First-principles data

rhombohedral CoIrF6 (R-3, no. 148), at 3 GPa / vdW-DF-cx / cell volume per atom 11 Å³ per atom
Ni5GaAl4 (P4/mmm) / DFT (r2SCAN) / optical dielectric constant (imaginary part, 633 nm) 6.5
trigonal YSc3C2Te2 (P3m1, no. 156) / DFT (r2SCAN) / hyperbolic bandwidth 0.15 eV / absorptive part ε2 of the interband dielectric function averaged from 800 to 2500 nm 6.4
cubic Sr2FeH6 (Fm-3m, no. 225) / DFT (r2SCAN) / K/G 1.47 / longitudinal sound velocity 5.20 km/s / shear sound velocity 3.11 km/s / Debye velocity 3.44 km/s / θ_Debye 457 K / minimum lattice thermal conductivity 1.3 W/mK
film of enargite Cu3AsS4(010) on hexagonal silicon nitride (10-10) / r²SCAN+rVV10 with HSE06 band edges / valence band offset (Cu3AsS4 relative to Si3N4) 1.41 eV / conduction band offset (Cu3AsS4 relative to Si3N4) -3.41 eV
monoclinic Ag4SBr2 (P21/m, no. 11) / r²SCAN+rVV10 / Vzz at the S nucleus -8.23 ×10²¹ V/m² / EFG asymmetry (S) 0.55 / magnitude of e²qQ/h at the S site 13.8 MHz / maximum sulfur nuclear quadrupole resonance (NQR) frequency 7.25 MHz
hexagonal YCu5(0001)/CaCu5-type YCo5(0001) junction / r²SCAN+rVV10 / separation work 4.33 J/m^2 / shortest interatomic distance across the interface 2.48 angstrom / ΔΦ (YCu5 relative to YCo5) -0.383 eV
triclinic C15H12F2O2 (P-1, no. 2) / hybrid DFT (HSE06) / theoretical electronic band gap 4.1 eV